crystal & symmetry & system & functional & remark & result \\
\hline
SrCaZnP$_2$ & Cmc2$_1$, orthorhombic & - & r2SCAN & signs depend on the cell's orientation & electrons' part of the Pockels coefficient (r23) -1.38 pm/V; electrons' part of the Pockels coefficient (r42) -1.36 pm/V; electrons' part of the Pockels coefficient (r51) -0.62 pm/V; electrons' part of the Pockels coefficient (r33) 0.23 pm/V; electrons' part of the Pockels coefficient (r13) -0.57 pm/V \\
Sr$_3$ScRhO$_6$ & R$\bar{3}$c, rhombohedral & positive charge carriers (holes) & HSE06 + spin-orbit coupling & - & Seebeck coefficient at 300 K (doping 1e+18 per cm³) 638 μV/K; Seebeck coefficient at 300 K (doping 1e+19 per cm³) 441 μV/K; Seebeck coefficient at 300 K (doping 1e+20 per cm³) 254 μV/K; Seebeck coefficient at 300 K (doping 1e+21 per cm³) 110 μV/K \\
NiPtF$_6$ & P$\bar{3}$1c, trigonal & 300 K & r2SCAN+U & - & frequency below which heat is carried (50%) 57 cm-1; frequency below which heat is carried (90%) 160 cm-1 \\
MnScO$_3$ & P6$_3$cm, hexagonal & - & r2SCAN+U & - & bulk modulus 188 GPa \\
Te$_2$Se & P6$_3$mc, hexagonal & positive charge carriers (holes) & HSE06 + spin-orbit coupling & - & highest power factor over relaxation time (300 K) 38 ×10¹⁰ W/(m K² s); highest power factor over relaxation time (600 K) 71 ×10¹⁰ W/(m K² s); highest power factor over relaxation time (900 K) 93 ×10¹⁰ W/(m K² s) \\
La$_2$GaAs & Cmcm, orthorhombic & - & r2SCAN+rVV10 & - & elastic constant (C44) 23.5 GPa; elastic constant (C55) 62.3 GPa; elastic constant (C66) 26.0 GPa \\
MoP2O8 & P21212 & electrons & HSE06 + spin-orbit coupling & The electrons are so heavy that they may hop rather than move in bands, which the calculation assumes & Seebeck coefficient at 900 K (doping 1e+18 per cm³) -815 μV/K; Seebeck coefficient at 900 K (doping 1e+19 per cm³) -616 μV/K; Seebeck coefficient at 900 K (doping 1e+20 per cm³) -418 μV/K; Seebeck coefficient at 900 K (doping 1e+21 per cm³) -217 μV/K \\
NbRhGe & Pnma & - & r2SCAN + spin-orbit coupling & The undoped crystal's own electrons and holes change the coefficient by 10 μV/K or more up to 10²¹ per cm³ at 300 K, up to 10²¹ at 600 K and up to 10²¹ at 900 K, and the second set's often at heavier doping and lower temperature too. Those values hang on the overlap, and on giving electrons and holes the same relaxation time. HSE06 gives these bands no gap & undoped Seebeck coefficient (300 K) 17 μV/K; undoped Seebeck coefficient (600 K) 15 μV/K; undoped Seebeck coefficient (900 K) 13 μV/K \\
CaMgGe & P4/nmm, tetragonal & - & PET-MAD-S 1.6 (machine-learned potential) & - & volume 24 Å³/atom \\
LiUF$_5$ & I4$_1$/a, tetragonal & - & HSE06 & - & sizes of the largest moments within atomic spheres (U) 1.70 μB \\
Mn3Ru3ZnP4 & P-6m2 & (10-10) surface, ending in Zn over 2 Ru and, on the other side, ending in Mn over 2 P & r2SCAN & - & mean surface energy 1.53 J/m²; mean tensile surface stress averaged over directions 2.3 N/m \\
orthorhombic beryllium silicon nitride & - & - & r2SCAN & - & thermal pressure at 300 K (a) 2.4 MPa/K; thermal pressure at 300 K (b) 2.6 MPa/K; thermal pressure at 300 K (c) 2.2 MPa/K \\
C$_{20}$H$_{12}$F$_2$N$_4$O$_4$ & Cc, monoclinic & - & LDA & doubtful: the cells may differ in a second way, such as a distortion that only some of them made, so their differences needn't come from the stated change & mean electron effective mass 5.32 m_e \\
ZrNbC$_2$ & R$\bar{3}$m, rhombohedral & (10$\bar{1}$4) surface plane & r2SCAN & - & work function 3.5 eV \\
HfPbO$_4$ & I$\bar{4}$m2, tetragonal & - & M11 & - & calculated band gap 7.5 eV \\
La3UO6Cl3 & P63/m & - & r2SCAN & - & highest polar longitudinal frequency 589 cm-1 \\